First-principles data

[PBE+D3(BJ)] ScTe2Bi3Se (space group R3m): volume of the unit cell (hexagonal axes) = 609.8 Å³, number of atoms in the cell = 21
[r²SCAN+rVV10] Ba₂HfMnO₆ (space group P4/mmm, #123) (remark: not the ground state): unit-cell volume (10 atoms) = 130.5 Å³
[DFT (r2SCAN)] TiTa₂Si₂C₅ (space group P3m1, #156): volume of the unit cell (10 atoms) = 123.7 Å³, volume per atom = 12.37 Å³
[DFT (r2SCAN)] MoPt₂Si₃ (space group Pmc2₁, #26): cell volume = 176.5 Å³, number of atoms in the cell = 12